Task: estimate the PET-OMAD-S (machine-learned potential) result for Sc$_3$IrRh$_2$Ga$_3$ (P-62m, no. 189).
Answer: compression modulus 125 GPa

Q: What does DFT-r2SCAN give for Zr$_4$Ag (C2/m, no. 12)?
A: The compression modulus is 98 GPa.

Q: What does DFT-r2SCAN give for CaCd$_2$S$_3$ (C2/m, no. 12)?
A: The compression modulus is 74 GPa.

Task: estimate the DFT (LDA) result for AgAu (Pmma, no. 51) (1/1 superlattice).
Answer: compression modulus 154 GPa